N5Ta4U (space group R-3m)
functional: r²SCAN
unit cell volume (hexagonal axes, Z = 3): 336.3 Å³

Ag8As6Ba4BiSn (space group I-42m)
functional: PBEsol
unit cell volume (40 atoms): 945.2 Å³

Cl3CrRb (space group P3_121)
functional: PBE+U
unit cell volume: 404.1 Å³
number of atoms in the cell: 15

Mn2C (space group I41/amd)
functional: r²SCAN
unit cell volume (Z = 4): 139.0 Å³

AgBaCuO2 (space group C2/c)
functional: HSE06
unit cell volume: 354.1 Å³
number of formula units Z: 4

GeO5RuSr (space group C2/c)
functional: r²SCAN
unit cell volume: 410.9 Å³
number of formula units Z: 4

Bi2O4Sn (space group P4mm)
functional: r2SCAN+rVV10
unit cell volume: 121.7 Å³
number of formula units Z: 1

Ge2Ti3Zr (space group I4mm)
functional: r²SCAN
unit cell volume: 206.4 Å³
number of atoms in the cell: 12

Ba2CoO6Tc (space group Fm-3m)
functional: r2SCAN+U
unit cell volume (Z = 4): 525.2 Å³
volume per atom: 13.13 Å³

CsLuO8W2 (space group P-3m1)
functional: HSE06
unit cell volume (12 atoms): 261.4 Å³
volume per atom: 21.78 Å³

BiClTe (space group P6_3mc)
functional: r2SCAN+D3(BJ)
unit cell volume (6 atoms): 198.8 Å³
volume per atom: 33.14 Å³

GdPtSn3 (space group Pm-3m)
functional: PBE+U
unit cell volume (Z = 3): 359.1 Å³

I2LaO2Y (space group Imma)
functional: PBE+D3(BJ)
unit cell volume (24 atoms): 590.4 Å³

GdFe4Ga8 (space group I4/mmm)
functional: r²SCAN
unit cell volume (Z = 2): 387.9 Å³

In4CSeS (space group Imma)
functional: r²SCAN
unit cell volume (Z = 4): 668.7 Å³

BaLa4Sb3Te5Y3 (space group P4/mmm)
functional: r2SCAN+rVV10
unit cell volume (16 atoms): 532.3 Å³

Pb3C2Ge (space group P3m1)
functional: PET-OMat-S (machine-learned potential)
unit cell volume: 279.6 Å³
number of atoms in the cell: 12

AlF6In3 (space group Immm)
functional: HSEsol
unit cell volume: 351.0 Å³
number of formula units Z: 2

AuF6Pu (space group P-1)
functional: r²SCAN
unit cell volume (Z = 1): 106.8 Å³

BC2V6 (space group R-3)
functional: r2SCAN-L
unit cell volume (hexagonal axes, Z = 3): 298.0 Å³
volume per atom: 11.04 Å³

AsCsO2 (space group P2_1)
functional: r2SCAN+rVV10
unit cell volume: 185.9 Å³
number of formula units Z: 2

KBiTi2O6 (space group I4mm)
functional: r²SCAN
unit cell volume: 260.4 Å³
number of formula units Z: 2

Eu3Pt4In2 (space group C2/c)
functional: PBE
unit cell volume: 831.2 Å³
number of atoms in the cell: 36
volume per atom: 23.09 Å³

Mg3VNi4 (space group R-3m)
functional: PBEsol
unit cell volume (hexagonal axes, 24 atoms): 314.3 Å³
volume per atom: 13.10 Å³